{"formula": "AuIK3", "sg": "P2_1/m, No. 11", "xc": "r2SCAN+rVV10", "electrons per atom (filled shells, K 3p)": 6.0, "band centre from the Fermi level (filled shells, K 3p) [eV]": -16.25, "electrons per atom (filled shells, Au 5d)": 9.9, "band centre from the Fermi level (filled shells, Au 5d) [eV]": -4.25, "electrons per atom (filled shells, I 5p)": 5.7, "band centre from the Fermi level (filled shells, I 5p) [eV]": -4.97}